We ran HSE06+SOC on hole transport in Cu3NaTe2 [R-3m] and found that its Seebeck coefficient at 600 K (doping 1e+18 per cm³) is 504 μV/K, its Seebeck coefficient at 600 K (doping 1e+19 per cm³) is 309 μV/K, its Seebeck coefficient at 600 K (doping 1e+20 per cm³) is 140 μV/K and its Seebeck coefficient at 600 K (doping 1e+21 per cm³) is 82 μV/K.
When negative charge carriers (e⁻) in GaS2 [P-1] is calculated with HSE06+SOC, the Seebeck coefficient at 600 K (doping 1e+18 per cm³) is -585 μV/K, the Seebeck coefficient at 600 K (doping 1e+19 per cm³) is -390 μV/K, the Seebeck coefficient at 600 K (doping 1e+20 per cm³) is -216 μV/K and the Seebeck coefficient at 600 K (doping 1e+21 per cm³) is -72 μV/K.